Calculated properties

formula; space group; functional; result
O3-NaCrO2; -; DFT (PBEsol); "cell volume (hexagonal axes, Z = 3) 122.1 Å³; volume per atom 10.18 Å³"
TiSn2TaS8; P2/m; optPBE-vdW; "cell volume 273.3 Å³; number of atoms in the cell 12"
Ta3Nb2Si5; Immm; DFT (PBEsol); "volume of the conventional unit cell 331.8 Å³; number of formula units Z 2"
Sr2Ru3Ga; R-3m; r2SCAN meta-GGA; "unit-cell volume (hexagonal axes, 18 atoms) 350.5 Å³; volume per atom 19.47 Å³"
δ′-LiAl3; Pm-3m; r2SCANh; "unit cell volume 64.04 Å³; number of formula units Z 1; volume per atom 16.01 Å³"
LaYSc2Co; P4/mmm; r2SCAN meta-GGA; conventional cell volume (5 atoms) 132.7 Å³
FeV2TeO5; Cm; rVV10; "conventional cell volume 211.3 Å³; number of formula units Z 2"
rock-salt GeC; Fm-3m; DFT (PBEsol); unit cell volume (Z = 4) 81.68 Å³